HSE06 predicts that Na2CdSiS4 (I-42m) has a volume of 24.3 Å³/atom.

r2SCAN+rVV10 with HSE06 band edges gives a nitrogen-for-tellurium substitution in Cd8Te7Se (F-43m, No. 216) (4a (0, 0, 0), allowed μi giving the lowest defect ΔHf) a formation energy with Fermi level in mid gap of 2.75 eV.

MS-PBEl predicts that a fluorine-for-oxygen substitution (next to 3 Mg and 1 Zn) in MgZnO2 (Pmc21, No. 26) (substituted fraction x = 1/16) (remark: doubtful: it includes the strain energy of another functional's geometry) has a substitution energy of 0.59 eV.

HSE06 predicts that C16H14O6Zn (P21) has a theoretical band gap of 3.50 eV.

r2SCAN predicts that Y2Ir3CuP4 (P-4m2, No. 115) has an interband ε2 (0.5 eV) of 58, an interband ε2 (0.75 eV) of 33, an interband ε2 (1 eV) of 23, an interband ε2 (1.25 eV) of 21, an interband ε2 (1.5 eV) of 17 and an interband ε2 (2 eV) of 9.9.

r2SCAN gives zinc succinate (ZnH4C4O4) (C2, No. 5) a bulk modulus of 22 GPa.

PBEsol+DMFT predicts that niobium monoselenide (NbSe) (P-6m2, No. 187) has a largest lasting moment of a d shell in the paramagnet of 0.137 μB, a largest instantaneous moment of a d shell of 1.753 μB and a mass enhancement of the quasiparticles of 1.147.

r2SCAN+rVV10 predicts that LaIn14As (P4/mmm, No. 123) has a density of 7.23 g/cm³, a cohesive energy of 2.99 eV/atom and a states at Fermi level of 0.42 per eV per atom.

r2SCAN+rVV10 predicts that Sn3Sb2Te6 (Cmcm, No. 63) has a volume of 32.7 Å³/atom.

HSE06 gives Ca3Ge2As4 (P21/c, No. 14) a undoped conductivity over relaxation time (best conducting, 600 K) of 6.3e-05 ×10¹⁸ per Ω m s, a undoped conductivity over relaxation time (best conducting, 900 K) of 0.0060 ×10¹⁸ per Ω m s, a undoped conductivity over relaxation time (second, 600 K) of 3.1e-05 ×10¹⁸ per Ω m s, a undoped conductivity over relaxation time (second, 900 K) of 0.0031 ×10¹⁸ per Ω m s, a undoped conductivity over relaxation time (third, 600 K) of 2.8e-05 ×10¹⁸ per Ω m s and a undoped conductivity over relaxation time (third, 900 K) of 0.0024 ×10¹⁸ per Ω m s.

r2SCAN gives TaWRh6 (P4/mmm, No. 123) a unscreened plasma energy of free electrons of 5.35 eV, a lowest plasmon of 9.96 eV, a sunlight absorbed by an opaque piece of 36 %, a daylight through a 10 nm film of 8 %, a width of hyperbolic range of 0.00 eV and a mean interband ε2 from 800 to 2500 nm of 36.

MACE-MPA-0 (machine-learned potential) predicts that beta-tungsten diphosphide (+2% biaxial strain in (100), no Poisson relaxation) has a lowest optical phonon at the zone centre (negative if imaginary) of 80.46 cm⁻¹.

r2SCAN gives ScPtCuSn (F-43m, No. 216) a bulk modulus of 137 GPa.

r2SCAN+rVV10 predicts that NaHgInCl6 (P-31c, No. 163) has an electrons per atom (filled shells, Hg 5d) of 10, a band centre from the valence band top (filled shells, Hg 5d) of -4.93 eV, an electrons per atom (filled shells, In 5s) of 0.8, a band centre from the valence band top (filled shells, In 5s) of -6.25 eV, an electrons per atom (filled shells, In 5p) of 1.4 and an electrons per atom (filled shells, Cl 3p) of 5.5.

r2SCAN gives YZrZn (P4/nmm) a net moment of 0.00 μB/atom.

r2SCAN predicts that HfSe (I41md, No. 109) has an elastic constant (C11) of 233 GPa, an elastic constant (C12) of 104 GPa, an elastic constant (C13) of 88.8 GPa, an elastic constant (C33) of 213 GPa, an elastic constant (C44) of 79.0 GPa and an elastic constant (C66) of 134 GPa.

HSE06 gives Ni5Al3 (P3m1) (remark: doubtful) an energy of formation of -0.19 eV/atom.

r2SCAN+U predicts that NaVO(AsO4) (P21/c, No. 14) has a net moment of 0.00 μB/atom.

HSE06 gives a sulfur-for-oxygen substitution adjacent to the hydrogen interstitial in low quartz (silica) (remark: the host may rearrange around S_O–H_i(+2)) a net spin moment (charge +2) of 1 μB.

r2SCAN+rVV10 predicts that CsCaTbBr6 (P-31c, No. 163) has an electron mass (in the ab plane) of 5.9 m_e and an electron mass (along c) of 10 m_e.

r2SCAN predicts that MgNiP (Pnma, No. 62) has an energy of formation of -0.65 eV/atom.

r2SCAN with HSE06 band edges gives a sulfur-for-nitrogen substitution in SrMoN3 (P1, No. 1) (1a site at x = 0.55, y = 0.87, z = 0.65, in equilibrium with the competing phases the host would decompose into) (remark: further charges may be stable) a formation energy with Fermi level in mid gap of 1.97 eV.

HSE06 predicts that C7H7N3O (P21/c, No. 14) has a theoretical band gap of 4.13 eV.

PBEsol gives an indium-for-vanadium substitution (10-fold site) in SrV3O7 (Pmmn, No. 59) (substituted fraction x = 1/12) a substitution energy of 3.11 eV.

r2SCAN predicts that Ca6MgGa5 (Cmmm, No. 65) has a states at the Fermi level of 0.47 per eV per atom.

HSE12 predicts that the D03 Ta3W(110) surface (4.6-Å-thick slab) (remark: doubtful: it includes the strain energy of another functional's geometry) has a surface energy of 2.97 J/m2.

r2SCAN gives the Zr6CN2(2-1-12) surface (P-31m, No. 162) a work function of 3.09 eV.

r2SCAN+rVV10 gives K2PbPuS4 (P2/m, No. 10) an electrons per atom (filled shells, Pu 5f) of 5.0, a band centre from the valence band top (filled shells, Pu 5f) of -1.49 eV, an electrons per atom (filled shells, S 3p) of 4.7 and a band centre from the valence band top (filled shells, S 3p) of -2.10 eV.

WC gives a neutral vacancy on the iron sublattice in SrLaFeSnO6 (Pc, No. 7) (cell size N_atoms = 40) (remark: not the ground state) a net spin moment of the cell of 12 μB and a largest spin moment on one atom of 3.258 μB.

r2SCAN predicts that Sr2CaZn (P4mm, No. 99) has a density of 3.00 g/cm³.

r2SCAN gives Pt2RhCo4Ni (P4/mmm, No. 123) a bulk modulus of 213 GPa.

r2SCAN gives Mn3Al5 (I4/mmm, No. 139) a bulk modulus of 98 GPa.